Calculated properties

We ran r²SCAN on Ba2YbCu4O8 [Cmmm] and found that its B0 is 117 GPa. We ran r²SCAN+U on FeGa2VO6 [C2/c] (remark: has imaginary modes; without LO-TO splitting) and found that its maximum zone-center phonon frequency (no LO-TO splitting) is 773 cm^-1. We ran PBEsol+DMFT on Se4 Ti3 [C2/m] and found that its largest persistent d-electron local moment in the paramagnet is 0.481 μ_B, its maximum instantaneous local moment of a d shell is 1.600 μ_B and its quasiparticle mass renormalisation is 1.384. We ran r²SCAN on SrRh2Zn3 [P6/mmm] and found that its width of the photon-energy range with hyperbolic dispersion is 0.00 eV and its ⟨ε2^inter⟩ (800–2500 nm) is 35. We ran rigid-ion Morse (force field) on ordered Sn0.75Ge0.25O2 [P-4m2] (at a pressure of 5 GPa) and found that its atomic volume is 12 Å3/atom. We ran HSE on a Sr_Ag center in silver metasilicate (Ag2SiO3) [P2_12_12_1] (4a (0.1, 0.13, 0.62)) (remark: further charges may be stable) and found that its ε(+/0) − Ev is 1.93 eV and its Ec − ε(+/0) is 0.09 eV. We ran r²SCAN+rVV10 with HSE06 band edges on I41/amd ZrSiO4(100) on Imma Ca3GeO(110) and found that its VBO (ZrSiO4 relative to Ca3GeO) is -5.02 eV and its CBO (ZrSiO4 relative to Ca3GeO) is 0.862 eV. When RhPt5 [C2/m] (no spin) is calculated with r²SCAN, the theoretical density is 19.85 g/cm^3, the atomization energy per atom is 5.65 eV per atom and the electronic density of states at the Fermi level N(EF) is 2.009 per eV per atom. We ran r²SCAN shifted to the HSE06 gap on ordered NaBr0.5Cl0.5O3 [P2_1] and found that its direct absorption edge (α = 1 μm⁻¹) is 6.54 eV, its calculated absorption edge offset above Eg is 0.02 eV, its direct absorption edge (α = 10 μm⁻¹) is 6.57 eV, its α at 589 nm (direct transitions only) is 0.00 per μm and its ideal solar conversion efficiency of a 0.5 micron thick PV cell without phonon-assisted absorption is 0.0 %. We ran r²SCAN on Cu2 Mn1 Sc3 [P4/mmm] and found that its density of electronic states at εF is 0.59 per eV per atom. We ran r²SCAN on C2 Ti1 V1 [R-3m] and found that its B0 is 293 GPa. When Pt (111)/In2O3 (01−12) (corundum structure) is calculated with r²SCAN+rVV10 (remark: this method failed a lab check: a work of adhesion's change between two substrates), the ideal work of separation is 1.94 J m-2, the Wad (capped at 2γ_metal) is 1.94 J m-2 and the Young's contact angle is 94 degrees. We ran G₀W₀@r²SCAN on Y3Ag [Pnma] and found that its hot-electron lifetime at 2 eV (G0W0) is 2.95 fs, its inelastic mean free path (IMFP) of 2 eV electrons from G₀W₀ is 0.5 nm, its inelastic mean free path (IMFP) of 5 eV electrons from G₀W₀ is 0.2 nm, its quasihole lifetime at 2 eV from one-shot GW is 1.8 fs and its hole IMFP at 2 eV (G0W0) is 0.5 nm. We ran GGA-PBEsol on Zr2Cu2SiGeP2 [P21/m] (2 + 2 superlattice) and found that its atomic volume is 15 Å3/atom. When Hf2V3Rh [R-3m] is calculated with r²SCAN, the near-Fermi-level density of states (DOS, window half-width ≈ 0.2 eV) is 0.547 states/eV per atom, the free-carrier plasma energy averaged over all directions is 2.951 eV, the unscreened plasma energy in the basal plane is 2.805 eV, the free-carrier plasma energy in the c direction is 3.223 eV, the direction-averaged ρλ is 21.33 10⁻¹⁶ Ω m² and the bulk resistivity × MFP, basal plane is 23.86 10⁻¹⁶ Ω m². When Rh1 V1 [P4/mmm] is calculated with GGA-PBEsol, the near-Fermi-level density of states (DOS, window half-width ≈ 0.4 eV) is 1.083 states/eV per atom. When La2 Pd3 Sb1 [P6_3/mmc] is calculated with r²SCAN, the average net Bader charge per La atom is 1.64 e, the average net Bader charge per Pd atom is -0.85 e and the average net Bader charge per Sb atom is -0.72 e. When amorphous Ge23Sn14Si6Te57 is calculated with r²SCAN+rVV10 (remark: a learned potential made the glass), the harmonic specific heat at 500 K is 0.229 kJ/(kg K) and the harmonic specific heat at 600 K is 0.229 kJ/(kg K). We ran r²SCAN+D3(BJ) on Sn2PtS4Se2 [C2/m] (-1% biaxial strain in the (100) plane) (remark: without LO-TO splitting) and found that its maximum zone-center phonon frequency (no LO-TO splitting) is 326 cm^-1. When Al1 O4 Ti1 Tl1 [Imm2] is calculated with r²SCAN, the me* (DOS) is 0.62 m₀, the effective DOS Nc (T = 300 K) is 1.2e+19 cm^-3, the spacing of the two lowest CBs is 0.58 eV, the hole effective mass mp* is 7.7 m₀, the hole DOS effective mass is 10 m₀ and the effective DOS Nv (T = 300 K) is 8.4e+20 cm^-3. We ran r²SCAN on Ti2CrRh [P4/mmm] and found that its real dielectric function ε1(633 nm) is 1.7 and its absorptive part ε2 of the complex permittivity for 633 nm light is 25. When Nd3 Tl5 [Cmcm] is calculated with r²SCAN, the density of electronic states at εF is 0.52 per eV per atom. When Pd9Cu2In [P4/mmm] is calculated with r²SCAN, the atomic volume is 15 Å3/atom. We ran HSE on ordered Zn0.5Cd0.5Se [P-4m2] (remark: without LO-TO splitting) and found that its maximum zone-center phonon frequency (no LO-TO splitting) is 219 cm^-1. We ran r²SCAN on ordered BaAgCuSe1.5S0.5 [Cm] and found that its enthalpy of formation is -1.0 eV per atom. When Ga1 Sb3 Zr2 [P-4m2] ([100], [001] shear strain component = +3.6%) is calculated with SevenNet-0 (machine-learned potential) (remark: without LO-TO splitting), the maximum zone-center phonon frequency (no LO-TO splitting) is 173 cm^-1. We ran r²SCAN+rVV10 on C16H24N2NiO14S2 [P-1] and found that its energy above the convex hull is 260 meV per atom, its atomization energy per atom is 4.57 eV per atom and its theoretical density is 1.79 g/cm^3. We ran r²SCAN+rVV10 on hexagonal Nb2AlC (0001) covered by hexagonal TaS2 (0001) and found that its ideal work of separation is 3.17 J m-2, its closest atomic contact across the interface is 2.44 angstrom and its contact potential is 1.22 eV. We ran HSE on Al1 S7 V1 Y3 [P6_3] and found that its optical dielectric constant is 6.23, its index of refraction is 2.50, its birefringence magnitude is 0.033, its normal-incidence reflectivity from ε∞ is 0.183 and its clamped-ion polarisability is 37.5 Å³ per formula unit. We ran r²SCAN on Co2 Ga1 Ho6 [Immm] and found that its net magnetisation without the 4f contribution is 0.00 μB per formula unit. We ran r²SCAN+rVV10 on MgHPO3·6H2O [R3] and found that its energy above the convex hull is 7 meV per atom, its atomization energy per atom is 3.94 eV per atom and its theoretical density is 1.77 g/cm^3. When a neutral O_i center in Bi2 La7 N2 Sb1 [I4/mmm] (supercell size: 24 atoms, reference: pure elements) is calculated with MACE-MPA-0 (machine-learned potential), the defect formation enthalpy ΔHf is -4.4 eV.